[r2SCAN meta-GGA] tetragonal CuGaPd₂ (I4/mmm, No. 139): volume of the conventional unit cell = 109.5 Å³, number of atoms in the cell = 8
[MACE-MPA-0 (machine-learned potential)] MnCo3PbGe3 (R3): volume of the conventional unit cell (hexagonal axes, 24 atoms) = 347.6 Å³
[r2SCAN meta-GGA] tetragonal O₄SbSn (I4₁md, No. 109): cell volume = 308.2 Å³, number of atoms in the cell = 24
[r2SCAN meta-GGA] Na11Au9 (R-3m): conventional cell volume (hexagonal axes) = 1289 Å³, number of formula units Z = 3
[BEEF-vdW] monoclinic AsNb₂Rb₃Se₁₁ (Cc, No. 9): unit-cell volume (Z = 4) = 2198 Å³
[vdW-DF-cx] MgGaAlO4 (Imma): unit cell volume (Z = 4) = 287.2 Å³
[DFT (PBE)] Ti2CdPb (I4/mmm): unit cell volume = 634.1 Å³, number of atoms in the cell = 32
[DFT (PBEsol)] cubic CdLi₂Sn (Fm-3m, No. 225): unit-cell volume (Z = 4) = 290.1 Å³
[revTPSS] hexagonal LaSiZn (P-6m2, No. 187): volume of the unit cell (3 atoms) = 65.30 Å³
[r²SCAN+U] monoclinic BaNi₂₄O₇₂Sr₂₃ (Cm, No. 8): unit cell volume (240 atoms) = 2904 Å³, volume per atom = 12.10 Å³
[r²SCAN+rVV10] tetragonal LaNbO₄ (P-4m2, No. 115): cell volume V (Z = 1) = 75.79 Å³
[r2SCAN meta-GGA] tetragonal Ni₂Si₄TiV (P4/mmm, No. 123): volume of the conventional unit cell = 97.31 Å³, number of formula units Z = 1